DFT results

Crystal, Symmetry, System, Method, Result
NbS, "P-6m2, No. 187", "XPS S 2p signal, reference: 2H-TaS2, in space group 194", r2SCAN, Fermi-level-referenced binding energy (BE) 163.71 eV; shift in binding energy 2.90 eV; initial-state contribution to the core-level shift 2.78 eV; final-state part of the XPS binding energy shift 0.12 eV
Mn5SiB2, "I4/mcm, No. 140", "XPS Mn 2p signal, reference: ferromagnetic MnP, in space group 62", r2SCAN, Fermi-level-referenced binding energy (BE) 638.41 eV; shift in binding energy -0.29 eV; initial-state contribution to the core-level shift -0.36 eV; final-state part of the XPS binding energy shift 0.07 eV
BaNi2P2, "I4/mmm, No. 139", XPS Ba 3d5/2 signal, HSE06, Fermi-level-referenced binding energy (BE) 775.61 eV
Co2B, "I4/mcm, No. 140", "XPS Co 2p signal, reference: CoTe2, in space group 164", r2SCAN, Fermi-level-referenced binding energy (BE) 778.54 eV; shift in binding energy 0.48 eV; initial-state contribution to the core-level shift 0.92 eV; final-state part of the XPS binding energy shift -0.44 eV
ZrTi3N4, Pm-3m, "Ti 2p core level, reference: titanium, in space group 194", r2SCAN, Fermi-level-referenced binding energy (BE) 454.75 eV; shift in binding energy 0.95 eV; initial-state contribution to the core-level shift 1.22 eV; final-state part of the XPS binding energy shift -0.27 eV
Y7Au2Te2, "Imm2, No. 44", "XPS Y 3d signal, reference: yttrium, in space group 194", r2SCAN, Fermi-level-referenced binding energy (BE) 156.26 eV; shift in binding energy 0.46 eV; initial-state contribution to the core-level shift 0.47 eV; final-state part of the XPS binding energy shift -0.01 eV
monoclinic Nb6C5, -, "XPS Nb 3d signal, reference: niobium, in space group 229", r2SCAN, Fermi-level-referenced binding energy (BE) 203.87 eV; shift in binding energy 1.57 eV; initial-state contribution to the core-level shift 1.47 eV; final-state part of the XPS binding energy shift 0.10 eV
Hf3Sb, "I-4, No. 82", "XPS Sb 3d signal, reference: antimony, in space group 166", r2SCAN, Fermi-level-referenced binding energy (BE) 527.88 eV; shift in binding energy -0.32 eV; initial-state contribution to the core-level shift -0.58 eV; final-state part of the XPS binding energy shift 0.26 eV
Ta4N5, "I4/m, No. 87", "XPS N 1s signal, reference: TiN, in space group 225", r2SCAN, Fermi-level-referenced binding energy (BE) 397.50 eV; shift in binding energy 0.33 eV; initial-state contribution to the core-level shift 0.24 eV; final-state part of the XPS binding energy shift 0.09 eV
AuGa2, Fm-3m, "Ga 2p core level, reference: gallium, in space group 64", r2SCAN, Fermi-level-referenced binding energy (BE) 1116.67 eV; shift in binding energy 0.27 eV; initial-state contribution to the core-level shift 0.09 eV; final-state part of the XPS binding energy shift 0.18 eV
ζ-Mn2N, -, "XPS Mn 2p signal, reference: ferromagnetic MnP, in space group 62", r2SCAN, Fermi-level-referenced binding energy (BE) 638.88 eV; shift in binding energy 0.18 eV; initial-state contribution to the core-level shift -0.15 eV; final-state part of the XPS binding energy shift 0.33 eV